First-principles data

Formula	Space group	Case	Theory	Mean electron effective mass [electron masses]	observed
ZrI4 (zirconium iodide)	#15	-	r2SCAN+rVV10	2.40	-
C8H16F4O2Te	#2	-	r2SCAN+rVV10	11.00	-
CrAl intermetallic	#227	-	r2SCAN	1.70	-
NaCuF5 (sodium copper fluoride)	#15	-	r2SCAN	1.20	-
MgZrTe2	P63/mmc	at 0.5 GPa	r2SCAN	0.63	-
N-Nb2O5	-	-2.4% biaxial strain in the (001) plane	r2SCAN+D3(BJ)-ATM	0.78	Nb2O5 (α): electron mass 4 m_e (oxygen-deficient, n-type, Seebeck effect)
AgCu2SiF8	#2	-	r2SCAN	24.00	-
CsPCl6	F-43m	-	SCAN	0.83	-
Mg4ZnCdO6 (magnesium zinc cadmium oxide)	#6	-	r2SCAN	0.28	-
Li3ClI2	#44	-	AM05	0.40	-
C12H28BrN	#82	-	r2SCAN+rVV10	0.96	-
K3PaPu3Se8 (potassium protactinium plutonium selenide)	#166	-	r2SCAN+rVV10	43.00	-